Simulation summary

Calculations on Hf(0001) on CaMoO4(112) (scheelite structure) with r2SCAN+rVV10 (remark: the interface didn't stay intact) yield a metal–substrate distance of 0.78 Å.